Computed values

tetragonal Fe6GaSn [#123] by DFT (PBEsol) -> formation energy -0.03 eV/atom
tetragonal Hf4RhAu [#123] by r2SCAN meta-GGA -> formation energy -0.55 eV/atom